Calculated properties

- Fe7Sn (space group I4/mmm): BEEF-vdW volume of the unit cell 205.1 Å³, number of formula units Z 2, volume per atom 12.82 Å³